Computed values

r²SCAN+rVV10 predicts that Rb4Sm3PuS8 (space group R-3m) has a site moments without 4f moments (Pu) of 4.73 μB. r2SCAN gives TbRh3B (space group Pm-3m) a site moments without 4f moments (Rh) of 0.19 μB.